Computed values

When orthorhombic Ti2Al5Ge (#65) is calculated with PBEsol, the unit-cell volume (16 atoms) is 247.2 Å³.
When rhombohedral Mg2Pb2SnS5 (#160) is calculated with PET-OMat-S+D3(BJ) (machine-learned potential), the unit-cell volume (hexagonal axes) is 657.9 Å³ and the number of formula units Z is 3.
We ran r2SCAN on orthorhombic La2PtO4 (#64) and found that its unit-cell volume (Z = 4) is 427.3 Å³.
We ran r2SCAN on CdGa4Sb4S (R3m) and found that its unit-cell volume (hexagonal axes) is 846.0 Å³ and its number of atoms in the cell is 30.
We ran PBE on monoclinic ordered Hf0.5Ti0.5O2 (#11) and found that its unit-cell volume (12 atoms) is 142.0 Å³.
We ran SevenNet-l3i5 (machine-learned potential) on tetragonal ScAu2 (#139) and found that its unit-cell volume (6 atoms) is 112.9 Å³.
When orthorhombic MgTaIr2 (#47) is calculated with r2SCAN, the unit-cell volume is 62.08 Å³ and the number of atoms in the cell is 4.
We ran r2SCAN on rhombohedral KDyO2 (#166) and found that its unit-cell volume (hexagonal axes, 12 atoms) is 192.8 Å³.
When tetragonal AlOF (#92) is calculated with r2SCAN, the unit-cell volume (Z = 4) is 121.4 Å³.
We ran r2SCAN on rock-salt ScH and found that its unit-cell volume (Z = 4) is 93.36 Å³.
We ran PBEsol on tetragonal NbMo2Cu (#123) and found that its unit-cell volume is 59.49 Å³ and its number of atoms in the cell is 4.
We ran r2SCAN on monoclinic Sc4Co2Ga5 (#10) and found that its unit-cell volume (Z = 1) is 189.3 Å³ and its volume per atom is 17.21 Å³.
We ran LDA on orthorhombic LaPtPdAu (#47) and found that its unit-cell volume (4 atoms) is 73.82 Å³.
When Hf2Al4C5 (R-3m) is calculated with PBE, the unit-cell volume (hexagonal axes, 33 atoms) is 394.3 Å³.
We ran MACE-MPA-0 (machine-learned potential) on tetragonal CaGdCuO4 (#107) and found that its unit-cell volume is 170.7 Å³ and its number of atoms in the cell is 14.
We ran PET-OMat-S (machine-learned potential) on Ni5AgIn9 (P31m) and found that its unit-cell volume (Z = 1) is 284.2 Å³.
When hexagonal LaPt3Al2 (#191) is calculated with PBEsol, the unit-cell volume (Z = 1) is 107.1 Å³.
We ran r2SCAN on orthorhombic Ti4RhCu (#65) and found that its unit-cell volume is 183.2 Å³ and its number of formula units Z is 2.
We ran r2SCAN+rVV10 on monoclinic Bi3IBr (#12) and found that its unit-cell volume (Z = 4) is 740.8 Å³.
When Fe6Rh5Pd (Immm) is calculated with r2SCAN, the unit-cell volume (24 atoms) is 323.8 Å³.
We ran PW91 on 3R-CuInO2 and found that its unit-cell volume (hexagonal axes, Z = 3) is 170.9 Å³.
When B5N3Sb2 (Imm2) is calculated with PBEsol, the unit-cell volume (Z = 2) is 213.1 Å³.
We ran PBE+D3(BJ) on trigonal SnTiS2Se2 (#156) and found that its unit-cell volume (6 atoms) is 127.7 Å³.
We ran PBEsol on tetragonal NaInGeO4 (#82) and found that its unit-cell volume is 226.4 Å³ and its number of formula units Z is 2.